Calculated properties

ordered Sr₁.₅Ca₀.₅LaTe₃ (#12) by r2SCAN+rVV10 → energy above the convex hull 37 meV atom⁻¹, cohesive energy (E_coh) 4.55 eV per atom, DOS at EF 0.43 per eV per atom, band value of the electronic specific heat coefficient 6.12 mJ/(mol K²), calculated density 5.35 g/cc, formation energy with SOC -1.911 eV per atom